pentafluorophenylsilver (AgC6F5) (space group No. 63) by r2SCAN+rVV10 shifted to the HSE06 gap → absorption threshold for vertical transitions at α = 1 μm⁻¹ 4.53 eV, theoretical absorption onset relative to the band gap 0.53 eV, absorption threshold for vertical transitions at α = 10 μm⁻¹ 4.61 eV, optical absorption coefficient for vertical transitions at a wavelength of 589 nm 0.00 per μm, photovoltaic efficiency limit of a 0.5 μm film from direct optical transitions 0.0 %
Y4SnTe3 (space group No. 139) by r2SCAN+rVV10 → CIE L* 65, CIELAB a* (+ red, − green) -2, CIE b* 3, C* (CIELAB color) 3
C14 Laves phase NbFe2 (space group P63/mmc), (11-21) surface by DFT-r2SCAN → surface formation energy 2.77 J/m²
La4Sb3O4 (space group No. 38) by DFT-r2SCAN → absorption cross section per unit volume of a small sphere in water from 400 to 700 nm 8.3 μm²/μm³, absorption cross section per unit volume of a small sphere in water from 700 to 1350 nm 12 μm²/μm³